Formula & Space group & Theory & Result \\
\hline
AmClF & P4/nmm & DFT (r2SCAN) & net magnetic moment μ 0.00 Bohr magnetons per atom \\
ScPdPtAl & F-43m & DFT (r2SCAN) & unscreened intraband plasma energy 5.93 eV; lowest bulk plasmon energy 12.90 eV; plasmonic quality factor −ε$_1$/ε$_2$ at 633 nm 1.2; solar energy absorption of an opaque layer 36 %; visible light transmittance of a 10 nm film 53 %; mean ε2 over 800–2500 nm (interband only, no Drude term) 34 \\